Task: estimate the r2SCAN+rVV10 result for Bi3TaO7 in No. 2.
Answer: calculated minimum vertical gap between the valence and conduction bands 3.03 eV

Task: estimate the r2SCAN+rVV10 result for the 121Sb Mössbauer spectrum of Ba2ZnSb in Amm2.
Answer: Sb Mössbauer isomer shift with respect to InSb 0.96 mm/s, antimony nuclear quadrupole coupling e²Qq 4.83 mm/s, electric field gradient Vzz at Sb -11.0 ×10²¹ V/m² and EFG asymmetry (Sb) 0.52

Task: estimate the MACE-MPA-0+D3(BJ) (machine-learned potential) result for AsSI in P21/m (on the lattice of AsSBr).
Answer: frequency of the lowest Γ-point optical mode (negative values denote imaginary frequencies) 66.92 cm⁻¹

Q: What does r2SCAN give for Sc2MgAu in No. 123?
A: The Fermi-level density of states is 0.77 per eV per atom.

Q: What does r2SCAN+U and HSE06 give for Mg2ScWO6 in No. 1 (remark: signs depend on the cell's orientation)?
A: The piezoelectric constant e21 is -0.43 C m⁻², the piezoelectric constant e22 is 0.33 C m⁻², the piezoelectric constant e23 is -0.02 C m⁻², the piezoelectric constant e24 is 0.22 C m⁻², the piezoelectric constant e25 is -0.20 C m⁻² and the piezoelectric constant e26 is 0.09 C m⁻².

Task: estimate the r2SCAN result for LiThPdGe2 in I-4m2.
Answer: interband imaginary permittivity ε″ at 0.5 eV 12, interband imaginary permittivity ε″ at 0.75 eV 17, interband imaginary permittivity ε″ at 1 eV 38, interband imaginary permittivity ε″ at 1.25 eV 25, interband imaginary permittivity ε″ at 1.5 eV 21 and interband imaginary permittivity ε″ at 2 eV 18

Q: What does r2SCAN give for Sn4SbPTe4 (101) in No. 12?
A: The surface energy γ is 0.2 J/m^2.

Task: estimate the HSEsol result for Na4Be4AsP3 in No. 107.
Answer: calculated band-gap energy 2.1 eV

Q: What does r2SCAN give for Sc2PtCuGa4 in Amm2?
A: The stiffness matrix element C44 is 52.9 GPa, the stiffness matrix element C55 is 78.3 GPa and the stiffness matrix element C66 is 97.1 GPa.

Task: estimate the r2SCAN result for YMgAl in No. 74.
Answer: Fermi-level density of states 0.63 per eV per atom

Q: What does HSE06 give for Ag4Bi2O5 in No. 52?
A: The calculated minimum vertical gap between the valence and conduction bands is 2.91 eV.

Q: What does r2SCAN+rVV10 give for BaPdZrSe3 in No. 11?
A: The CIE L* is 65, the a* value is -1, the b* (CIELAB color) is 3 and the colour coordinate C* (CIELAB) is 3.

Task: estimate the r2SCAN+rVV10 result for Ba2Te3O8 in No. 15.
Answer: calculated minimum vertical gap between the valence and conduction bands 4.00 eV and calculated SOC-corrected band gap 3.98 eV

Q: What does r2SCAN give for LiGdHfO4 in No. 11?
A: The magnetic moment per atom is 0.0 Bohr magnetons per atom.

Q: What does r2SCAN shifted to the HSE06 gap give for BaCuCm2O5 in No. 127?
A: The RI (long-wavelength limit) is 2.17, the high-frequency dielectric constant ε∞ is 4.69, the refractive index at 589 nm is 2.23, the long-wavelength Δn is 0.030, the optical birefringence at 589 nm is 0.049 and the Abbe number (νd) is 23.

Q: What does r2SCAN+rVV10 give for C5H9NO3S in P-1?
A: The number of electrons in occupied 2p states per C atom is 2.7, the mean energy of the filled carbon 2p states measured from the valence band edge is -5.22 eV, the number of electrons in occupied 1s states per H atom is 0.6, the mean energy of the filled hydrogen 1s states measured from the valence band edge is -5.38 eV, the number of electrons in occupied 2p states per O atom is 4.4 and the mean energy of the filled oxygen 2p states measured from the valence band edge is -4.51 eV.

Q: What does r2SCAN give for PtZnGa2 in No. 63?
A: The E_form is -0.4 eV per atom.

Q: What does r2SCAN+rVV10 shifted to the HSE06 gap give for LiTlBr4 in No. 82?
A: The RI (long-wavelength limit) is 2.00, the high-frequency dielectric constant ε∞ is 3.98, the refractive index at 589 nm is 2.13, the long-wavelength Δn is 0.001, the optical birefringence at 589 nm is 0.000 and the Abbe number (νd) is 7.8.

Task: estimate the PBEsol result for TiCo3Ni2 in Amm2.
Answer: average volume per atom 11 Å³/atom

Q: What does r2SCAN give for ZrAg2 in No. 63?
A: The Curie–Weiss temperature is 320 K.

Task: estimate the derived from AMSET without the carriers' screening of phonons (r2SCAN's bands fitted to HSE06's, with spin-orbit coupling), and from the phonons' Boltzmann equation (r2SCAN) result for chalcopyrite CuGaTe2 in I-42d (temperature: 600, bands: hse06, carriers: holes, doping: 19).
Answer: peak p-type ZT at 600 K with the lattice thermal conductivity scaled from 300 K 0.271

Task: estimate the r2SCAN result for LiNd2HO3 in No. 71 (at 300 K).
Answer: lattice thermal conductivity κL of an individual 100 nm crystallite along the a axis 3.9 W m-1 K-1, b-axis lattice thermal conductivity of a single 100 nm grain 3.8 W m-1 K-1 and intragrain lattice thermal conductivity along c for a grain size of 100 nm 3.5 W m-1 K-1

Task: estimate the r2SCAN result for the V_Ge–B_Ge complex in zinc-blende SiGe in No. 216 (an ordered alloy) (remark: B_Ge–v_Ge(-1) can rearrange into a lower defect).
Answer: relative energy of the most stable configuration found at 5.55 Å separation (q = -1, closest pair set to zero) 0.09 eV

Q: What does r2SCAN+U and HSE06 give for NiTi(PO4)2 in R3?
A: The stiffness matrix element C11 is 250 GPa, the stiffness matrix element C12 is 114 GPa, the stiffness matrix element C13 is 91.0 GPa, the stiffness matrix element C33 is 209 GPa, the stiffness matrix element C44 is 57.6 GPa and the stiffness matrix element C14 is -2.3 GPa.